Computed values

Q: What does DFT-r2SCAN give for Mn4P6N12S (space group I-43m) (at a temperature of 300 K)?
A: The isotope-pure lattice thermal conductivity (LTC) is 26 W/m-K, the isochoric heat capacity per unit volume is 2.02 MJ/(m³ K), the anharmonic phonon line width in % of frequency (heat-capacity-weighted average) is 0.74 and the cubic anharmonic force as a percentage of the harmonic force at classical thermal displacements is 12.

Task: estimate the DFT-r2SCAN result for filled skutterudite CeFe4P12 (space group Im-3) (at 600 K).
Answer: isotope-pure lattice thermal conductivity (LTC) 9.8 W/m-K, isochoric heat capacity per unit volume 2.86 MJ/(m³ K), anharmonic phonon line width in % of frequency (heat-capacity-weighted average) 0.69 and cubic anharmonic force as a percentage of the harmonic force at classical thermal displacements 17

Task: estimate the DFT-r2SCAN result for BC8 elemental silicon (at a temperature of 600 K) (remark: metallic, and in good metals electrons carry most of the heat; the lattice part leaves out scattering by electrons, so may be too high).
Answer: isotope-pure lattice thermal conductivity (LTC) 16 W/m-K, isochoric heat capacity per unit volume 2.14 MJ/(m³ K), anharmonic phonon line width in % of frequency (heat-capacity-weighted average) 1.1 and cubic anharmonic force as a percentage of the harmonic force at classical thermal displacements 24